compound	symmetry	case	measured	method	calculated band gap E$_g$ [eV]
rock-salt CaS	Fm-3m, #225	at 1 gigapascals	CaS (NaCl structure, Fm-3m) at ambient pressure: band gap = 4.43 eV (2 K, indirect, X-Gamma)	HSE06	3.5
InBN2	P-4m2	+1% biaxial strain in the (001) plane	-	GW (G₀W₀@PBEsol)	1.7